First-principles data

PET-OMAD-S+D3(BJ) (machine-learned potential) predicts that rock-salt NaBr (Fm-3m) has a unit-cell volume (8 atoms) of 196.2 Å³ and a volume per atom of 24.52 Å³.
r2SCAN meta-GGA gives Fe2Pd5 (I4/mmm, #139) a unit-cell volume (Z = 2) of 199.6 Å³ and a volume per atom of 14.26 Å³.
r2SCAN meta-GGA gives L21 ScPd2In a unit cell volume (16 atoms) of 280.2 Å³.
PET-OMat-S (machine-learned potential) predicts that Hg5S2Se2Te (I-4m2, #119) has a cell volume V of 607.6 Å³ and a number of formula units Z of 2.
DFT (PBE) predicts that α-gadolinium metaborate has a conventional cell volume (Z = 4) of 406.0 Å³.
HSE06 hybrid DFT predicts that Ti4PSb3 (Cmmm) has a unit cell volume of 314.5 Å³ and a number of atoms in the cell of 16.
r2SCAN meta-GGA gives LaEr2Al (P4/mmm) a cell volume V of 115.0 Å³, a number of atoms in the cell of 4 and a volume per atom of 28.74 Å³.
DFT (PBEsol) predicts that Hf2ZnAl3 (R-3m, #166) has a cell volume V (hexagonal axes) of 298.2 Å³, a number of formula units Z of 3 and a volume per atom of 16.57 Å³.
PBE+D3(BJ) gives HfWS2Se2 (P3m1) a volume of the conventional unit cell (12 atoms) of 246.4 Å³.
r2SCAN+D3(BJ) predicts that NaLiSe (F-43m, #216) has a unit-cell volume (12 atoms) of 260.3 Å³ and a volume per atom of 21.69 Å³.
PET-OMAD-S (machine-learned potential) predicts that SrPtPdGa2 (I-4m2) (remark: doubtful: it relaxed to a cell whose proportions differ from the given one's by over 8%) has a cell volume of 195.6 Å³ and a number of atoms in the cell of 10.
DFT-LDA predicts that Sn2SrCaNb4O12 (I4/mmm) has a conventional cell volume (40 atoms) of 508.1 Å³ and a volume per atom of 12.70 Å³.